With r2SCAN+U, we obtain for rhombohedral SnV₆O₁₂ (space group No. 148) a saturation magnetic polarisation J_s of 0.61 T and a spin polarization at the Fermi level of 100 %. With r2SCAN, we obtain for cubic Ba₂CaPdO₆ (space group No. 225) an unscreened intraband plasma energy of 1.35 eV, an energy of the lowest plasmon mode of 1.37 eV, a width Δ(ħω) of the transparency band above the plasmon of 0.00 eV, a solar absorptivity of the opaque material of 77 %, a VLT (10 nm film) of 95 % and a mean imaginary dielectric constant ε₂ due to interband transitions at wavelengths of 800 to 2500 nm of 5.3. Calculations on tetragonal ordered Sc₀.₈₇₅Al₀.₁₂₅N (space group No. 139) with r2SCAN yield a heat of formation of -2.0 eV atom⁻¹. Calculations on monoclinic GeTeSe (space group No. 14) with PET-MAD, harmonic, on a structure that the potential relaxed and DFT didn't yield a wavenumber of the lowest-lying q = 0 optical phonon computed with an ML potential (negative for an unstable mode) of 37 cm-1, an ω_max(Γ) (MLIP, no LO-TO splitting) of 279 cm-1, a lowest vibrational wavenumber among modes that double the unit cell (machine-learned force field, negative when imaginary) of 13 cm-1, a wavenumber of the largest imaginary mode from a machine-learned force field (written as negative, 0 if absent) of 0 cm-1, an upper limit of the phonon spectrum predicted by an ML potential of 288 cm-1 and a mean phonon frequency ⟨ω⟩ (MLIP) of 140 cm-1. Calculations on rhombohedral CrGeOS (space group No. 160) with r2SCAN+rVV10 yield a nearest-neighbour Ge–O distance of 1.86 angstrom, a nearest-neighbour Cr–O distance of 2.12 angstrom and a nearest-neighbour Cr–S distance of 2.29 angstrom. With r2SCAN+rVV10 and r2SCAN, we obtain for monoclinic Ca₂BiF (space group No. 14) a centre of the most intense infrared absorption band of 281 cm-1, an IR intensity of the most intense mode of 256 km/mol, an infrared intensity sum of 1525 km/mol and a highest polar longitudinal optical phonon frequency of 370 cm-1. Calculations on orthorhombic RaAl₄S₇ (space group No. 31) (temperature: 300 K) with r2SCAN yield a frequency below which phonons contribute 50% of κ_L in 100 nm grains of 115 cm-1 and a frequency below which phonons contribute 90% of κ_L in 100 nm grains of 348 cm-1. Calculations on 2H-CrS₂ (under +5.4% shear between [112̄0] and [0001]) with HSE06+D3 yield a calculated direct gap E_g,dir of 1.417 eV, a strain energy of 0.508 meV per atom and a shear stress τ of 0.135 GPa. With r2SCAN+rVV10, we obtain for trigonal Ag₅PO₄ (space group No. 157) a ρ_calc of 7.44 g cm⁻³, an energy relative to competing phases of 67 meV per atom, a cohesive energy (E_coh) of 4.01 eV atom⁻¹ and a DOS(E_F) of 0.10 per eV per atom. Calculations on orthorhombic ReFeP (space group No. 62) with r2SCAN (remark: metallic, and in good metals electrons carry most of the heat) yield a B/G of 1.78, a compressional wave velocity of 6.48 km/s, a transverse elastic wave velocity v_t of 3.67 km/s, a mean sound velocity v_m of 4.09 km/s, a Debye temperature of 537 K and a minimum lattice thermal conductivity of 1.5 W/(m·K). With HSE06, we obtain for monoclinic ordered CdGeAs₁.₅P₀.₅ (space group No. 5) a calculated band gap of 0.7 eV. Calculations on tetragonal ordered Mg₀.₂Zn₀.₈S₀.₂Se₀.₈ (space group No. 119) with PBEsol yield an atomic volume of 22 Å³ per atom. Calculations on monoclinic Sr₃IO₇ (space group No. 8) with r2SCAN yield a nearest-neighbour I–O distance of 1.89 angstrom and a nearest-neighbour Sr–O distance of 2.34 angstrom. Calculations on SrPdIn6 (space group P4/mmm) with r2SCAN yield an electronic DOS at the Fermi energy of 0.31 per eV per atom. With r2SCAN, we obtain for tetragonal BaFeAsO (space group No. 129) a logarithmic derivative of the magnetic moment with respect to volume of 0.17 and an incompressibility K of 25.1 GPa. Calculations on Ba2CaSnTe4 (space group P2/m) with r2SCAN+SOC yield an intrinsic σ/τ along the most conductive axis at 900 K of 0.00043 ×10¹⁸ per Ω m s, an electrical conductivity divided by relaxation time (undoped, second-best conducting axis, 900 K) of 0.00040 ×10¹⁸ per Ω m s and an undoped electrical conductivity over relaxation time along the third principal axis at 900 K of 0.00035 ×10¹⁸ per Ω m s. With PBEsol, we obtain for orthorhombic HfTi₂N₂ (space group No. 71) (remark: without LO-TO splitting) a highest optical phonon frequency at Γ of 623 cm-1. With r2SCAN+rVV10, we obtain for CdBr₂(0001) [4H polytype] covered by Cu(111) (remark: this method failed a lab check: work of separation) an interface separation energy of 0.386 J m⁻². Calculations on trigonal LiCaLuF₆ (space group No. 143) with WC yield an average electron effective mass of 0.55 m_e. Calculations on monoclinic Sc₆ZrIn₃ (space group No. 11) with r2SCAN yield an average volume of scandium atoms by Bader partitioning of 15.2 Å3, an average volume of zirconium atoms by Bader partitioning of 33.6 Å3 and an average volume of indium atoms by Bader partitioning of 35.6 Å3. Calculations on tetragonal La₂Th (space group No. 139) with r2SCAN+rVV10 yield a ρ_calc of 8.21 g cm⁻³, an energy relative to competing phases of 0 meV per atom, a cohesive energy (E_coh) of 4.94 eV atom⁻¹ and a DOS(E_F) of 0.96 per eV per atom. Calculations on monoclinic RbZn₂P₃O₁₀ (space group No. 15) with r2SCAN yield an EFG V_zz (Rb) of 2.85 ×10²¹ V/m², an EFG asymmetry (Rb) of 0.74, a Rb NQCC (absolute value) of 9.21 MHz, a highest nuclear quadrupole resonance frequency of rubidium of 5.00 MHz, an EFG V_zz (Zn) of 3.47 ×10²¹ V/m² and an EFG asymmetry (Zn) of 0.43. With r2SCAN+U, we obtain for monoclinic Mg₅MnO₆ (101̄) (space group No. 12) a surface ionisation energy of 3.8 eV. Calculations on tetragonal Y₂CoPt₄Ge₃ (space group No. 115) with r2SCAN+SOC yield a total spin magnetisation (μ₀M_spin) of 0.15 T. With HSE06, we obtain for tetragonal Ti₄NiBi₂ (100) (space group No. 140) (10.5 Å thick film) a calculated band gap of 0.0 eV. With r2SCAN with HSE06 band edges, we obtain for Si vacancy in 10H-SiC (space group P3m1) (site 1b at 1/3 2/3 0.1) a ZPL (e⁻ capture at q = +2) of 1.59 eV, a Franck–Condon relaxation energy on electron trapping by the +2 charge state of 0.34 eV, a mean phonon energy of the q → q − 1 electron-capture transition with q = +2 of 96 meV, a lower bound on the Huang–Rhys factor S for electron capture in charge state +2 of 3.5, a configuration-coordinate crossing-point barrier for electron capture by the +2 charge state of 1.14 eV and a free-to-bound emission peak (radiative electron capture, initial q = +2) of 1.25 eV. Calculations on tetragonal Hf₃Pd₁₂Zn (space group No. 123) with r2SCAN yield an unscreened intraband plasma energy of 3.36 eV, a minimum unscreened ħω_p over polarizations of 2.33 eV, an energy of the lowest plasmon mode of 9.54 eV, a solar absorptivity of the opaque material of 46 %, a VLT (10 nm film) of 10 % and a hyperbolic spectral bandwidth Δ(ħω) of 0.00 eV. Calculations on La4IrPtSe2 (space group P2/m) with r2SCAN+rVV10 yield a ħω_p of 2.96 eV, an rms Fermi velocity ⟨v_F²⟩^(1/2) of 3.53 ×10⁵ m/s, a ρ_0 × λ of 22.4 ×10⁻¹⁶ Ω m², a lowest plasma frequency ω_p of 2.57 eV, a largest principal value of ω_p of 3.29 eV and a ρλ product along the best axis of 19.3 ×10⁻¹⁶ Ω m². With HSE06, we obtain for a vanadium vacancy defect in trigonal BaAg₂MgV₂O₈ (space group No. 147) a (0/−) defect level above the top of the valence band of 2.12 eV, a (0/−) defect level below the bottom of the conduction band of 2.31 eV, a (−/3−) defect level above the top of the valence band of 2.35 eV, a (−/3−) defect level below the bottom of the conduction band of 2.07 eV, a (3−/4−) defect level above the top of the valence band of 2.66 eV and a (3−/4−) defect level below the bottom of the conduction band of 1.77 eV. Calculations on a F-on-Te substitution in cubic K₂Te (space group No. 225) with r2SCAN+rVV10 with HSE06 band edges yield a (+/0) defect level above the top of the valence band of 2.07 eV and a (+/0) defect level below the bottom of the conduction band of 0.93 eV. With r2SCAN+U, we obtain for tetragonal MnRuO₄ (space group No. 109) (temperature: 600 K) an intragrain lattice thermal conductivity along a for a grain size of 100 nm of 7.9 W/(m·K), a grain-interior phonon thermal conductivity parallel to b at 100 nm grain size of 7.9 W/(m·K) and a grain-interior phonon thermal conductivity parallel to c at 100 nm grain size of 11 W/(m·K). With r2SCAN, we obtain for tetragonal Y₃Ag₂Ga (space group No. 123) an electronic DOS at the Fermi energy of 0.55 per eV per atom.